Simulation summary

Compound; Symmetry; Functional; Remark; Result
Ce₇Ni₃; P6₃mc; r2SCAN meta-GGA; -; Fermi-level density of states 1.92 per eV per atom
GaN with an a-Lu₂Zr₂O₇ overlayer; -; r2SCAN with hybrid band edges; a learned potential made the glass; valence band offset (barrier for holes from GaN into Lu₂Zr₂O₇) 1.139 eV
ordered LiAlSe₀.₅S₁.₅; C2; DFT (PBEsol); -; "polycrystalline shear modulus in the Voigt-Reuss-Hill approximation 20.18 GPa; Hill Young's modulus EH 52.73 GPa; ν (Hill average) 0.306; aggregate compressional wave velocity VP 5.398 km s⁻¹; transverse elastic wave velocity in the polycrystal 2.853 km s⁻¹"
Se₄₂Ge₂₄Te₁₉Sb₁₅ glass; -; r2SCAN with HSE06's shift; a learned potential made the glass; refractive index at 1550 nm 3.327